Crystal, Space group, System, Method, Result
strontium lanthanum zinc telluride Sr₂LaZnTe₂, P3̄m1, "wavelength: 633, thickness: 10", r2SCAN, redness a* 22; yellowness b* -3; chroma C* 22; share of sunlight that a flat surface absorbs 61 %; transmittance of daylight through a film 10 nm thick 76 %; mean absorption of a small sphere in water from 400 to 700 nm 17.9 μm² per μm³
HfN, P63/mmc, "wavelength: 633, thickness: 10", PBEsol, redness a* -2; yellowness b* 11; chroma C* 11; share of sunlight that a flat surface absorbs 25 %; transmittance of daylight through a film 10 nm thick 42 %; width of the hyperbolic range of photon energy 0.00 eV